crystal  space group  functional  result
ScPd5Al4  P4/mmm  r2SCAN  volume-specific absorption cross-section σ_abs/V of a small sphere in H₂O (400–700 nm) 32 μm²/μm³; volume-specific absorption cross-section σ_abs/V of a small sphere in H₂O (700–1350 nm) 3.7 μm²/μm³
zincblende GeSi  -  r2SCAN  ρ 3.92 g/cm3; decomposition energy (negative if stable) 13 meV/atom; cohesive energy per atom 4.26 eV atom⁻¹
PdCu3Ga8  Pm-3m  r2SCAN  R(450 nm) 76 %; R(550 nm) 64 %; R(633 nm) 62 %; R(650 nm) 64 %
Hf2WCr3  R-3m  r2SCAN  total spin magnetic moment with spin-orbit coupling 0.10 μB per formula unit